Simulation summary

With HSE06, we obtain for the Rb<sub>2</sub>Zn<sub>3</sub>S<sub>4</sub> (001) surface in Ibam (terminated by half a plane of Rb over 2 S, from the bulk band edges) a surface ionization potential (IP) of 3.2 eV.

With HSE06, we obtain for the Na<sub>3</sub>NiH<sub>5</sub> (111) surface in Cmcm (terminated by Na over Na and 2 H, from the bulk band edges) a surface ionization potential (IP) of 3.0 eV.

With r2SCAN, we obtain for the Cs<sub>3</sub>MgH<sub>5</sub> (110) surface in I4/mcm (terminated by half a plane of Cs<sub>2</sub>H<sub>2</sub> over Cs, from the bulk band edges) a surface ionization potential (IP) of 3.3 eV.

With r²SCAN+U+rVV10, we obtain for the C<sub>4</sub>H<sub>8</sub>K<sub>2</sub>N<sub>4</sub>NiO<sub>10</sub> (001) surface in P2<sub>1</sub>/c (terminated by H (out of H<sub>2</sub>ON) over HO, half a plane of O, half a plane of O, N, K, HON (out of H<sub>2</sub>ON) and C, from the bulk band edges) a surface ionization potential (IP) of 5.2 eV.

With r²SCAN+rVV10, we obtain for the monoclinic Cu2MgSiTe3S(001) surface in No. 8 (outermost layer a half-occupied layer of Cu, subsurface Te, from the bulk band edges) a surface ionization potential (IP) of 4.7 eV.

With r²SCAN+rVV10, we obtain for the (100) surface of RbB5O6(OH)4·2H2O in Aea2 (ending in H over O, O (out of O2H), OH (out of O2H), B, B and O, from the bulk band edges) a surface ionization potential (IP) of 7.7 eV.

Calculations on the RbTlAu<sub>2</sub>I<sub>4</sub> (010) surface in I222 (film thickness 8.5 Å) with SCAN+rVV10 yield a surface ionization potential (IP) of 6.0 eV.

Calculations on the (011) surface of Na2CrO4·4H2O in P21/c (ending in H over H and Na2O3, from the bulk band edges) with r2SCAN yield a surface ionization potential (IP) of 7.0 eV.